Calculated properties

LaYO2H2 in P-4m2, no. 115, periodic 1/1 multilayer by SevenNet-0 (machine-learned potential) -> ΔH_f -2.25 eV atom⁻¹